r2SCAN+rVV10 run on F₇O₃Os₂ in P2₁/c, 189Os nuclear gamma resonance (NGR) spectrum finished: mean isomer shift against a source of ¹⁸⁹Ir = -1.35 mm/s